We ran r²SCAN on Ti4Ge3Si (space group #11) (temperature: 300 K) and found that its wavenumber below which vibrational modes carry 50% of the heat current is 80 cm-1 and its wavenumber below which vibrational modes carry 90% of the heat current is 208 cm-1.